Computed values

[DFT-r2SCAN] WMoRu4Ag2 in Amm2, orthorhombic: unit cell volume (16 atoms) = 236.7 Å³, volume per atom = 14.79 Å³
[DFT-PBEsol] NaTa2In in P4/nmm, tetragonal: unit cell volume (8 atoms) = 175.2 Å³
[DFT-r2SCAN] ScCu4P2 in P42/mnm: unit cell volume = 185.9 Å³, number of formula units Z = 2
[DFT-PBEsol] ScAsS in P4/nmm, tetragonal: unit cell volume (6 atoms) = 105.7 Å³